intermetallic SrPdAgZn (R3m) | r²SCAN | orbital-resolved DOS at E_F for Sr 4d (eV⁻¹ per Sr atom): 0.51 | orbital-resolved DOS at E_F for Pd 4d (eV⁻¹ per Pd atom): 0.16 | orbital-resolved DOS at E_F for Ag 4d (eV⁻¹ per Ag atom): 0.035 | orbital-resolved DOS at E_F for Zn 3d (eV⁻¹ per Zn atom): 0.009